r2SCAN meta-GGA run on Na6OSe2 [P-3m1] finished: cell volume = 179.5 Å³, number of formula units Z = 1
r2SCAN meta-GGA run on Mg₇Se₈Zn [Cmmm] finished: volume of the unit cell = 649.2 Å³, number of formula units Z = 2